Simulation summary

Formula & Space group & Case & Theory & Remark & Result \\
\hline
SnCa6O8 & #225 & cell parameters taken from Cd6SnO8 & LC-ωPBE & - & calculated band gap 10.50 eV \\
Hg3Mg3S4Se2 & #156 & - & PET-OMAD-S+D3(BJ) (machine-learned potential) & - & bulk modulus 57 GPa \\
AlBN2 & P-4m2 & - & DFT-PBEsol & without LO-TO splitting & top optical phonon 1063 cm-1 \\
NpIn2KCl6 & #146 & - & r2SCAN+rVV10 & - & sizes of spin moments (with spin-orbit coupling, Np) 3.54 μB; net spin moment (with spin-orbit coupling) 3.88 μB per formula unit \\